When alpha-quartz SiO2 [P3221, No. 154] is calculated with DFT-r2SCAN, the Frohlich coupling (hole) is 5.6 and the Frohlich coupling (electron) is 1.6.
When Ba3BO3As [P63/mmc, No. 194] is calculated with DFT-r2SCAN, the Frohlich coupling (hole) is 3.4 and the Frohlich coupling (electron) is 3.0.
When alpha-Mg3N2 is calculated with DFT-r2SCAN, the Frohlich coupling (hole) is 4.4 and the Frohlich coupling (electron) is 0.62.
When Mg2PN3 [Cmc21, No. 36] is calculated with DFT-r2SCAN, the Frohlich coupling (hole) is 2.1 and the Frohlich coupling (electron) is 1.1.
We ran DFT-r2SCAN on ZrGeO4 [I41/a] and found that its Frohlich coupling (hole) is 4.2 and its Frohlich coupling (electron) is 2.5.
We ran DFT-r2SCAN on Al7YN8 [Cm, No. 8] and found that its Frohlich coupling (hole) is 3.1 and its Frohlich coupling (electron) is 0.69.
When SnPb7Te8 [Fm-3m, No. 225] is calculated with DFT-r2SCAN, the Frohlich coupling (hole) is 0.32 and the Frohlich coupling (electron) is 0.45.